| compound | space group | system | functional | result | experiment |
|---|---|---|---|---|---|
| TeO₂ (tellurium dioxide) | P2₁/c | - | a learned potential, harmonic, at constant volume, without any electrons' part, on a structure that the potential relaxed and DFT didn't | constant-volume heat capacity C_V at 298 K (MLIP, harmonic approximation) 57.9 J/(mol K) | TeO2 (P41212): heat capacity = 15.89 cal/(mol K) (298 K) |
| TaCoSe5 | Cmcm | +1.5% uniaxial strain along [100] | PBEsol+DMFT | electronic heat capacity coefficient 10.269 mJ/(mol K²) | - |
| In₈Sn₂Bi intermetallic | C2/m | - | r²SCAN | cohesive energy E_c 2.48 eV per atom; N(E_F) 0.47 per eV per atom; unenhanced Sommerfeld coefficient γ 12.1 mJ/(mol K²); mass density 7.39 g/cm^3; formation energy with SOC 0.064 eV per atom | - |
| Sc₂ZrO (scandium zirconium oxide) | Cmmm | - | r²SCAN | energy above the hull (EAH) 40 meV atom⁻¹; cohesive energy E_c 5.72 eV per atom; N(E_F) 0.89 per eV per atom; unenhanced Sommerfeld coefficient γ 8.40 mJ/(mol K²); mass density 4.65 g/cm^3 | - |